Computed values

## monoclinic AgAuSe in P2$_1$, monoclinic
r2SCAN+rVV10 results
Fermi-level density of states g(E$_F$) in the presence of SOC: 0.015 per eV per atom